| formula | space group | functional | result |
|---|---|---|---|
| orthorhombic Ba2AlSbSe5 | Cmc21 | r2SCAN+rVV10 | per-atom electron population of the occupied Se(4p) states 4.9; normalized first moment of the occupied Se 4p projected density of states about the VBM -2.09 eV |
| LiRaCuF6 | P312 | DFT (r2SCAN) | per-atom electron population of the occupied Cu(3d) states 8.7; normalized first moment of the occupied Cu 3d projected density of states about the VBM -3.05 eV; per-atom electron population of the occupied F(2p) states 5.7; normalized first moment of the occupied F 2p projected density of states about the VBM -1.79 eV |